First-principles data

When rhombohedral Al<sub>2</sub>PSb (space group #160) is calculated with PBEsol on HSE06 bands + SOC, the spherically averaged electron mobility μ<sub>n</sub> (300 K) is 910.6 cm²/Vs, the electron mobility in the ab plane at room temperature is 1008 cm²/Vs and the c-axis component of the electron mobility tensor at room temperature is 716.0 cm²/Vs. We ran r2SCAN+rVV10 on rhombohedral cadmium diiodide (space group #166) and found that its 4d orbital population per Cd atom (occupied states) is 10, its occupied Cd 4d band center relative to the valence band maximum is -7.72 eV, its 5p orbital population per I atom (occupied states) is 5.5 and its occupied I 5p band center relative to the valence band maximum is -1.47 eV. We ran r2SCAN with HSE06 band edges on a N-for-O substitution in hexagonal Mg<sub>2</sub>Mo<sub>3</sub>O<sub>8</sub> (space group #186) (Wyckoff position 2b at (1/3, 2/3, 0.82)) and found that its ZPL for capture of a valence-band hole (initial charge state -1) is 1.03 eV, its relaxation energy for hole capture in charge state -1 is 0.46 eV, its classical barrier height E<sub>b</sub> for nonradiative h⁺ capture at q = -1 is 0.18 eV and its PL band maximum ħω_max for radiative capture of a VBM hole in charge state -1 is 0.57 eV. We ran GGA-PBEsol on TiPtAl2 (space group P4/mmm) and found that its V/N is 15 Å³ per atom.